DFT results

| Crystal | Method | Result |
|---|---|---|
| I-42d CuGaSe2(110) on F-43m YNiSb(110) | r2SCAN+rVV10 | W_sep 1.31 J/m2; shortest distance across the interface 2.28 Å; interface dipole Δ 1.20 eV |
| RuO₂ (101)/IrSi (011) | r2SCAN+rVV10 | W_sep 2.21 J/m2; shortest distance across the interface 1.64 Å; V_CPD 0.35 eV |